DFT results

When monoclinic Zr$_8$C$_4$N$_3$ [C2/m] is calculated with derived from r²SCAN and from the RPA on formation and cohesion (on r²SCAN's orbitals), the absolute difference between the RPA and DFT formation energies is 0.04 eV per atom.